DFT results

crystal, symmetry, system, method, remark, result
orthorhombic ZrPd2In2, No. 59, -, r2SCAN meta-GGA, -, colour CIELAB (L*) 77; colour CIELAB (a*) 1; colour CIELAB (b*) 6; colour CIELAB (C*) 6
Hf3TaC2As2, P3m1, -, r2SCAN meta-GGA, -, unscreened plasma energy of free electrons 3.63 eV; least unscreened plasma energy over polarisations 2.86 eV; lowest plasmon 20.52 eV; sunlight absorbed by an opaque piece 49 %; daylight through a 10 nm film 31 %; width of hyperbolic range 0.00 eV
zinc-blende Ge0.5Si0.5, -, -, r2SCAN+SOC, "The undoped crystal's own electrons and holes change the coefficient by 10 μV/K or more up to 10¹⁹ per cm³ at 900 K, and the second set's often at heavier doping and lower temperature too. Those values hang on the gap, and on giving electrons and holes the same relaxation time. r2SCAN usually makes a gap too narrow. HSE06 gives these bands a gap of 1.04 eV", undoped Seebeck coefficient (600 K) -34 μV/K; undoped Seebeck coefficient (900 K) -16 μV/K
R-3m KErS2(10-11) on F-43m ScAuSn(110), -, -, r2SCAN+rVV10, -, work of separation 1.08 J/m²; shortest distance across 2.64 Å; interface dipole -1.95 eV
trigonal NiAsO3, No. 162, "temperature: 300, mass of: O, mass: 300.0", "Boltzmann equation in r2SCAN+U, with O's mass set to 300", without scattering by spins, "mean lattice thermal conductivity at 300 K by the Boltzmann equation in r2SCAN+U, with one element's mass changed 6.20 W/(m K); lattice thermal conductivity in its best direction at 300 K by the Boltzmann equation in r2SCAN+U, with one element's mass changed 7.04 W/(m K); lattice thermal conductivity in its worst direction at 300 K by the Boltzmann equation in r2SCAN+U, with one element's mass changed 4.53 W/(m K); ratio of the best direction's lattice thermal conductivity to the worst's at 300 K by the Boltzmann equation in r2SCAN+U, with one element's mass changed 1.55; mean lattice thermal conductivity with one isotope of each element at 300 K by the Boltzmann equation in r2SCAN+U, with one element's mass changed 6.23 W/(m K); lattice thermal conductivity along a at 300 K by the Boltzmann equation in r2SCAN+U, with one element's mass changed 7.04 W/(m K)"
perovskite LuGaO3(100), -, film 8.3 angstroms in thickness, SOGGA, doubtful: it includes the strain energy of another functional's geometry, surface energy 1.4 J/m2
cubic CrGa, No. 227, at the lattice parameters of CrAl, mBEEF, -, theoretical band gap 0.0 eV
amorphous Hf74Al26 oxynitride with 34% N, -, -, r2SCAN+rVV10, a learned potential made the glass, mean Born charge (Al) 2.90 e; mean Born charge (Hf) 4.81 e; mean Born charge (N) -3.05 e; mean Born charge (O) -2.53 e
trigonal CsYMnCl6, No. 162, -, HSE06 hybrid DFT, -, volume 33 Å³/atom
orthorhombic GaBiO4, No. 65, at the lattice parameters of InBiO4, r2SCAN meta-GGA, -, mean distance to the nearest neighbour 2.109 Å; mean distance from the Ga site to its 6 nearest neighbours 2.096 Å
CaNi3Al2, P6/mmm, -, r2SCAN meta-GGA, -, unscreened plasma energy of free electrons 5.01 eV; least unscreened plasma energy over polarisations 2.71 eV; lowest plasmon 11.67 eV; plasmonic quality −ε1/ε2 at 633 nm 1.2; sunlight absorbed by an opaque piece 34 %; daylight through a 10 nm film 47 %
monoclinic Li3(TeO3)(OH), No. 11, n-type conduction, r2SCAN+SOC, -, Seebeck coefficient at 300 K (doping 1e+18 per cm³) -658 μV/K; Seebeck coefficient at 300 K (doping 1e+19 per cm³) -460 μV/K; Seebeck coefficient at 300 K (doping 1e+20 per cm³) -266 μV/K; Seebeck coefficient at 300 K (doping 1e+21 per cm³) -95 μV/K